Formula & Symmetry & System & Method & Result \\
\hline
triclinic Bi7Nb3O18 & P1 & interstitial bismuth & HSE06 & E(3+/+) - E_VBM 2.80 eV; E_CBM - E(3+/+) 0.46 eV \\
monoclinic RbS2IO8 & C2/m & - & r2SCAN & modulus of elasticity in shear 6.4 GPa; E-modulus 16.9 GPa; transverse contraction ratio 0.32; ρ 3.11 g/cm³; bulk modulus −V(∂P/∂V) 9.8 GPa; universal elastic anisotropy index 19 \\